Simulation summary

r2SCAN+rVV10 run on C4H4CuN2O4Re (P2_1/c) finished: energy above the ground-state hull = 218 meV per atom, cohesive energy of the solid = 5.11 eV atom⁻¹, mass per unit volume = 3.54 g/cm³, DFT+SOC formation energy = -0.528 eV atom⁻¹
DFT-r2SCAN run on NaY(CO3)2 (C2/c) finished: energy above the ground-state hull = 8 meV per atom, cohesive energy of the solid = 6.02 eV atom⁻¹, mass per unit volume = 3.15 g/cm³
r2SCAN+rVV10 run on NH4AgMoS4 (I-4) finished: energy above the ground-state hull = 56 meV per atom, cohesive energy of the solid = 3.66 eV atom⁻¹, mass per unit volume = 3.23 g/cm³
r2SCAN+U run on Cd2Fe3O8 (C2) finished: energy above the ground-state hull = 86 meV per atom, mass per unit volume = 5.73 g/cm³
DFT-r2SCAN run on monoclinic LiBO2 finished: energy above the ground-state hull = 16 meV per atom, cohesive energy of the solid = 5.91 eV atom⁻¹, mass per unit volume = 2.24 g/cm³; vs expt.: density = 2.18 g/cm³
DFT-r2SCAN run on FrCuF3 (I4/mcm) finished: energy above the ground-state hull = 9 meV per atom, mass per unit volume = 6.50 g/cm³, DFT+SOC formation energy = -2.300 eV atom⁻¹
DFT-r2SCAN run on RbLiHfO3 (Cmcm) finished: energy above the ground-state hull = 18 meV per atom, cohesive energy of the solid = 5.70 eV atom⁻¹, mass per unit volume = 6.23 g/cm³, DFT+SOC formation energy = -2.832 eV atom⁻¹
r2SCAN+U run on Ba2Fe(BO3)2 (P-1) finished: energy above the ground-state hull = 0.0 meV per atom, mass per unit volume = 5.28 g/cm³
r2SCAN+rVV10 run on KTlBaCl6 (P-31c) finished: energy above the ground-state hull = 69 meV per atom, cohesive energy of the solid = 3.38 eV atom⁻¹, mass per unit volume = 3.38 g/cm³, DFT+SOC formation energy = -1.881 eV atom⁻¹
DFT-r2SCAN run on Ba7H12Cl2 (P-6) finished: energy above the ground-state hull = 0.0 meV per atom, cohesive energy of the solid = 3.13 eV atom⁻¹, mass per unit volume = 4.17 g/cm³
DFT-r2SCAN run on Ag2ZrTeO6 (Fm-3m) finished: energy above the ground-state hull = 36 meV per atom, cohesive energy of the solid = 4.64 eV atom⁻¹, mass per unit volume = 6.98 g/cm³, DFT+SOC formation energy = -1.553 eV atom⁻¹
r2SCAN+rVV10 run on C4H6EuN3O7 (P3_221) finished: energy above the ground-state hull = 148 meV per atom, cohesive energy of the solid = 4.92 eV atom⁻¹, mass per unit volume = 2.80 g/cm³
r2SCAN+rVV10 run on Tc3Te4Cl (P-1) finished: energy above the ground-state hull = 0.0 meV per atom, cohesive energy of the solid = 4.38 eV atom⁻¹, mass per unit volume = 6.98 g/cm³, DFT+SOC formation energy = -0.465 eV atom⁻¹
r2SCAN+rVV10 run on CdZn2Cl6 (C2/c) finished: energy above the ground-state hull = 42 meV per atom, cohesive energy of the solid = 2.78 eV atom⁻¹, mass per unit volume = 3.22 g/cm³
r2SCAN+rVV10 run on C5H10Cl3MoO2 (P-1) finished: energy above the ground-state hull = 73 meV per atom, cohesive energy of the solid = 4.26 eV atom⁻¹, mass per unit volume = 2.04 g/cm³
r2SCAN+U+rVV10 run on WHCl6 (P-1) finished: energy above the ground-state hull = 33 meV per atom, mass per unit volume = 3.62 g/cm³